{"compound": "monoclinic Mn16GaGe", "space_group": "No. 12", "method": "HSE06 hybrid DFT", "unit cell volume [Å³]": 383.7, "number of atoms in the cell": 36}
{"compound": "TaNbW4Mo2", "space_group": "P-4m2", "method": "r2SCAN+D3(BJ)", "unit cell volume [Å³]": 128.4, "number of formula units Z": 1, "volume per atom [Å³]": 16.05}